First-principles data

At the r2SCAN level, Li4(O2)9 (P21/c) shows a phonon entropy Sph(50 K) of 132 J/(mol K), a phonon entropy Sph(100 K) of 299 J/(mol K), a phonon entropy Sph(200 K) of 546 J/(mol K), a phonon entropy Sph(298 K) of 713 J/(mol K), a phonon entropy Sph(600 K) of 1041 J/(mol K) and a phonon entropy Sph(1000 K) of 1302 J/(mol K).

According to r2SCAN, CoZr2S4 (Cm) has a phonon entropy Sph(50 K) of 14.0 J/(mol K), a phonon entropy Sph(100 K) of 51.8 J/(mol K), a phonon entropy Sph(200 K) of 130.2 J/(mol K), a phonon entropy Sph(298 K) of 189.0 J/(mol K), a phonon entropy Sph(600 K) of 303.8 J/(mol K) and a phonon entropy Sph(1000 K) of 391.3 J/(mol K).